Calculated properties

At the r2SCAN meta-GGA level, a (100) slab of orthorhombic Cu2SiSeS2 (space group Cmc2_1) shows a VBM depth below vacuum of 5.08 eV.
According to r2SCAN+rVV10, a (010) slab of monoclinic AgGaTeSe (space group Cc) (top layer AgTe, then GaSe, from the bulk band edges) has a VBM depth below vacuum of 5.32 eV.